Simulation summary

Q: What does DFT (PBEsol) give for CuZn2AlTe4 (Fmm2)?
A: The unit cell volume (32 atoms) is 874.3 Å³.

Task: estimate the DFT (PBEsol) result for CsRb$_2$BiF$_6$ (R3).
Answer: unit cell volume (hexagonal axes) 701.5 Å³ and number of atoms in the cell 30

Task: estimate the GFN1-xTB (tight binding) result for Al4P3As (Amm2).
Answer: unit cell volume (16 atoms) 342.8 Å³

Q: What does r²SCAN+rVV10 give for Rb$_7$Na$_3$Er$_4$(IO$_3$)F$_{21}$ (R3m)?
A: The unit cell volume (hexagonal axes) is 1984 Å³, the number of atoms in the cell is 117 and the volume per atom is 16.96 Å³.

Q: What does DFT (r2SCAN) give for Mo$_3$Cu (Immm)?
A: The unit cell volume (Z = 2) is 118.5 Å³.

Q: What does PET-MAD-S 1.6 (machine-learned potential) give for WAs (P6$_3$mc)?
A: The unit cell volume is 68.98 Å³ and the number of formula units Z is 2.

Q: What does MACE-MPA-0 (machine-learned potential) give for LiSnCl$_3$ (lithium trichlorostannate) (P1)?
A: The unit cell volume (5 atoms) is 150.2 Å³.

Q: What does DFT (r2SCAN) give for monoclinic Mo2RbO4 (P21/m, monoclinic)?
A: The unit cell volume (Z = 4) is 398.4 Å³ and the volume per atom is 14.23 Å³.

Q: What does DFT (r2SCAN) give for BaBiO3 (Pm-3m)?
A: The unit cell volume is 83.40 Å³ and the number of formula units Z is 1.

Task: estimate the MACE-MPA-0+D3(BJ) (machine-learned potential) result for zinc aluminate spinel.
Answer: unit cell volume 536.7 Å³, number of atoms in the cell 56 and volume per atom 9.583 Å³

Q: What does DFT (r2SCAN) give for HfTa$_3$Co$_2$ (Fmm2)?
A: The unit cell volume (Z = 4) is 378.2 Å³.

Task: estimate the PET-OMat-S (machine-learned potential) result for NiIn2 (Fddd).
Answer: unit cell volume 903.4 Å³, number of atoms in the cell 48 and volume per atom 18.82 Å³